Computed values

According to r2SCAN+rVV10, ScGa2Br5 [C2/c] has an energy above hull of 87 meV/atom, a cohesive energy of 3.42 eV/atom and a density of 4.22 g/cm³. At the r2SCAN+rVV10 with HSE06 band edges level, La on Ca's site in BaCaMgAsP [Cmc21] (remark: further charges may be stable) shows a transition level above valence band (+1/0) of 1.29 eV and a transition level below conduction band (+1/0) of 0.02 eV. According to r2SCAN, orthorhombic MgHg2Se3 [Cmc21] has a lowest optical phonon at the zone centre (negative if imaginary) of 21.29 cm⁻¹, a mean lattice thermal conductivity at 300 K of 0.551 W/(m K) and a mean lattice thermal conductivity at 300 K with a single isotope of each element of 0.553 W/(m K). At the r2SCAN level, a neutral Ga vacancy (V_Ga) (site 2 of 5) in trigonal Ga5AlN5As [P3m1] (48-atom supercell, referenced to the pure elements) (remark: doubtful: it includes the strain energy of another functional's geometry) shows a formation energy of 3.7 eV. At the r2SCAN level, tetragonal Mg2FeIr5Si2 [P4/mbm] shows a formation energy of -0.5 eV/atom. According to r2SCAN, triclinic Zr3S4 [P-1] has an electrons per atom (filled shells, Zr 4d) of 3.0, an electrons per atom (filled shells, S 3p) of 4.6 and a band centre from the Fermi level (filled shells, S 3p) of -4.83 eV. At the r2SCAN + spin-orbit coupling level, rhombohedral Al3O3N [R-3m] shows a r2SCAN gap with the coupling of 4.99 eV. At the the study of adsorption in HSE06+D4 (starting from r2SCAN+rVV10's structures) level, a (001)-oriented surface of monoclinic CsCuHfSe3 [P21/m] shows an adsorption energy of CO by HSE06+D4 of -0.70 eV. According to r2SCAN+D3(BJ), monoclinic ordered MgBr0.5I1.5 [Pm] (+3% uniaxial deformation along [010]) has an energy relative to the unstrained cell of 3.970 meV/atom and a uniaxial stress, positive in tension of 1.258 GPa. According to Boltzmann equation in PET-MAD, on a structure that the potential relaxed and DFT didn't, trigonal AlGeP [P3m1] (temperature: 300) has a share of the lattice thermal conductivity that is tunnelling between modes at 300 K by the Boltzmann equation in a learned potential of 0.28 %, a share of the heat-carrying phonons' scattering that is by four-phonon collisions at 300 K by the Boltzmann equation in a learned potential of 7.9 %, a free path beyond which half of the heat is carried at 300 K by the Boltzmann equation in a learned potential of 117.0 nm, a lattice thermal conductivity along a at 300 K by the Boltzmann equation in a learned potential of 48.25 W/(m K), a lattice thermal conductivity along b at 300 K by the Boltzmann equation in a learned potential of 48.25 W/(m K) and a lattice thermal conductivity along c at 300 K by the Boltzmann equation in a learned potential of 25.38 W/(m K). According to TPSS, trigonal HfGeSi2O8 [P3] (+1.6% isotropic strain within the (0001) plane) has an energy relative to the unstrained cell of -0.309 meV/atom and a mean in-plane stress, positive in tension of 0.700 GPa. According to r2SCAN, a (01-15)-oriented surface of rhombohedral Y2Hf2N3 [R-3m] has a surface energy of 1.2 J/m2. According to r2SCAN+rVV10, a neutral O vacancy in Sr2Bi2O2Te3 [C2/m] (O-rich) has a unrelaxed formation energy of 4.27 eV and a change of net moment of 0.0 μB. According to PET-OMat-S (machine-learned potential), FeAg2CuO4 [P2/m] (remark: doubtful: it relaxed to a cell whose proportions differ from the given one's by over 8%) has a shear modulus (Hill average) of 35.39 GPa, a Young's modulus (Hill average) of 96.78 GPa, a Poisson's ratio (Hill average) of 0.367, a longitudinal speed of sound in a polycrystal of 5.045 km/s, a transverse speed of sound in a polycrystal of 2.309 km/s and an elastic Debye temperature of 334.0 K. At the r2SCAN level, monoclinic Fr2Mg3F8 [C2/m] shows a formation energy of -3.5 eV/atom. At the r2SCAN level, tetragonal CaBi2F8 [I4/mmm] shows a gap slope with pressure of 10.2 meV/GPa, a calculated gap slope with log volume of -0.67 eV, a calculated least direct gap slope with log volume of -1.69 eV and a hydrostatic bulk modulus of 66.3 GPa.